Calculated properties

## NbZn6Zr (space group Amm2)
vdW-DF2 results
remark: doubtful: it includes the strain energy of another functional's geometry
energy relative to the P4/mmm order: 0.471 meV/atom